| Crystal | Symmetry | Functional | Result |
|---|---|---|---|
| GdNiPb | No. 189 | DFT-r2SCAN | unit cell volume (Z = 3) 190.4 Å³; volume per atom 21.16 Å³ |
| CoRh₂Se₂O₂ | No. 74 | DFT-r2SCAN | unit cell volume 386.7 Å³; number of formula units Z 4 |
| HgAl₄As₄Se | No. 160 | PET-OMAD-S+D3(BJ) (machine-learned potential) | unit cell volume (hexagonal axes) 693.9 Å³; number of atoms in the cell 30 |
| CrMn3Ni2 | Amm2 | PET-OMAD-S (machine-learned potential) | unit cell volume 124.8 Å³; number of formula units Z 2; volume per atom 10.40 Å³ |
| ordered Ge₀.₂Si₀.₈C | No. 160 | PET-MAD-S 1.6+D3(BJ) (machine-learned potential) | unit cell volume (hexagonal axes) 316.7 Å³; number of atoms in the cell 30; volume per atom 10.56 Å³ |
| K₂TeI₂Cl₄ | No. 12 | r2SCAN+rVV10 | unit cell volume (18 atoms) 619.9 Å³; volume per atom 34.44 Å³ |
| Y₃PdZn₂ | No. 164 | DFT-r2SCAN | unit cell volume (Z = 1) 132.9 Å³; volume per atom 22.15 Å³ |
| KCs₃BrICl₂ | No. 123 | DFT-PBEsol | unit cell volume 355.0 Å³; number of formula units Z 1 |
| NiAuTe | C2/m | r2SCAN+rVV10 | unit cell volume (72 atoms) 1313 Å³; volume per atom 18.24 Å³ |
| WCu₄ | No. 166 | PET-OMat-S (machine-learned potential) | unit cell volume (hexagonal axes) 195.7 Å³; number of formula units Z 3; volume per atom 13.05 Å³ |
| LuBrI2 | P21/m | PET-OMat-S+D3(BJ) (machine-learned potential) | unit cell volume 285.2 Å³; number of formula units Z 2 |
| Sc₄RuNi₆Al₆ | No. 229 | DFT-PBE | unit cell volume (Z = 2) 506.6 Å³ |
| zinc-blende ZnTe | - | revPBE+D3(BJ) | unit cell volume 220.1 Å³; number of formula units Z 4 |
| RuSi₂ | No. 225 | DFT-PBE | unit cell volume 186.6 Å³; number of atoms in the cell 12 |
| B2AlSb3 | C2221 | DFT-PBEsol | unit cell volume (Z = 4) 509.9 Å³; volume per atom 21.25 Å³ |
| CeAg₂Ga | No. 225 | DFT-r2SCAN | unit cell volume 339.2 Å³; number of formula units Z 4 |
| OsIrZnAl₂ | No. 107 | DFT-r2SCAN | unit cell volume 135.4 Å³; number of atoms in the cell 10 |
| monoclinic V₆C₅ | No. 12 | PET-OMAD-S (machine-learned potential) | unit cell volume (Z = 2) 208.4 Å³ |
| Cu₃In₃Ga₂P₂S₆ | No. 112 | r2SCAN+rVV10 | unit cell volume 1327 Å³; number of formula units Z 4; volume per atom 20.74 Å³ |
| Cs₆U₅O₁₂(AsO₄)₄ | No. 2 | DFT-r2SCAN | unit cell volume (43 atoms) 816.6 Å³ |
| Hf2RuNi | P4/mmm | DFT-PBE | unit cell volume 66.32 Å³; number of atoms in the cell 4 |
| InTaS₂Se₂ | No. 6 | PBE+D3(BJ) | unit cell volume 140.6 Å³; number of formula units Z 1 |
| TaCrC | No. 156 | MACE-MPA-0 (machine-learned potential) | unit cell volume 35.75 Å³; number of atoms in the cell 3; volume per atom 11.92 Å³ |
| Na₃Sn₂ClF₆ | No. 167 | DFT-PBE | unit cell volume (hexagonal axes) 1326 Å³; number of formula units Z 6 |